1. trigonal Al₃Se₄ [P3̄m1]: r2SCAN+rVV10 unit-cell volume 154.7 Å³, number of formula units Z 1
2. orthorhombic PdPtSi₂ [Pmc2₁]: hybrid DFT (HSE06) unit-cell volume 118.2 Å³, number of formula units Z 2, volume per atom 14.78 Å³
3. trigonal lithium barium phosphate (LiBaPO₄) [P31c]: DFT (r2SCAN) unit-cell volume 197.1 Å³, number of atoms in the cell 14
4. orthorhombic Ta₂HfSi₆ [C222]: DFT (r2SCAN) unit-cell volume 267.7 Å³, number of atoms in the cell 18, volume per atom 14.87 Å³
5. orthorhombic ordered In₄.₅Ga₀.₅Pb [Pmmm]: DFT (PBEsol) unit-cell volume (12 atoms) 310.3 Å³, volume per atom 25.85 Å³
6. tetragonal Ba₂Ag₄InSi₃ [P4̄m2]: LAK unit-cell volume 245.0 Å³, number of formula units Z 1
7. rhombohedral CsV₃Br₁₂ [R3c]: r2SCAN+U+rVV10 unit-cell volume (hexagonal axes) 4250 Å³, number of atoms in the cell 96, volume per atom 44.27 Å³
8. monoclinic BaHfAs₂O₈ [C2/m]: DFT (r2SCAN) unit-cell volume 380.1 Å³, number of formula units Z 2, volume per atom 15.84 Å³
9. hexagonal Zn₂In [P6₃/mmc]: DFT (r2SCAN) unit-cell volume (Z = 4) 221.4 Å³
10. trigonal YScInN₃ [P3m1]: LAK unit-cell volume (Z = 1) 79.39 Å³, volume per atom 13.23 Å³
11. cubic Ba₂EuSbO₆ [Fm3̄m]: PBE+D3 unit-cell volume (40 atoms) 621.6 Å³
12. TiNb2Ru5Al2 [P4/mmm]: DFT (LDA) unit-cell volume 140.7 Å³, number of formula units Z 1
13. cubic LiRhIn₂ [Fm3̄m]: DFT (LDA) unit-cell volume (Z = 4) 257.0 Å³, volume per atom 16.06 Å³
14. cubic MnRhNiSi [F4̄3m]: DFT (PBE) unit-cell volume (16 atoms) 202.7 Å³
15. Y2Co2Ga [Immm]: DFT (r2SCAN) unit-cell volume 188.5 Å³, number of formula units Z 2, volume per atom 18.85 Å³
16. SrGeP [P4/nmm]: DFT (r2SCAN) unit-cell volume 157.9 Å³, number of formula units Z 2